{"formula": "HfTiO4", "sg": "P1", "case": "at 300 K", "xc": "DFT (r2SCAN)", "lattice thermal conductivity κ_L [W/(m·K)]": 3.6, "κ_L (isotopically pure) [W/(m·K)]": 3.7, "lattice thermal conductivity at a crystallite size of 100 nm [W/(m·K)]": 2.6, "thermal diffusivity due to phonons [mm²/s]": 1.3, "isochoric heat capacity Cv [MJ/(m³ K)]": 2.78, "heat-capacity-weighted anharmonic linewidth-to-frequency ratio in percent": 2.3}
{"formula": "Cd₃BeS₄", "sg": "I-42m", "case": "at 300 kelvin", "xc": "DFT (r2SCAN)", "phononic part of the thermal conductivity for heat flow along the crystallographic a axis [W/(m·K)]": 6.7, "lattice thermal conductivity along the b axis [W/(m·K)]": 6.7, "c-axis lattice thermal conductivity [W/(m·K)]": 5.9}
{"formula": "ZnGaON", "sg": "Pca2₁", "case": "at 600 kelvin", "xc": "DFT (r2SCAN)", "phononic part of the thermal conductivity for heat flow along the crystallographic a axis [W/(m·K)]": 18, "lattice thermal conductivity along the b axis [W/(m·K)]": 15, "c-axis lattice thermal conductivity [W/(m·K)]": 20}
{"formula": "NiMnCr2O6", "sg": "R3", "case": "at 300 K", "xc": "r2SCAN+U", "phononic part of the thermal conductivity for heat flow along the crystallographic a axis [W/(m·K)]": 29, "lattice thermal conductivity along the b axis [W/(m·K)]": 29, "c-axis lattice thermal conductivity [W/(m·K)]": 29}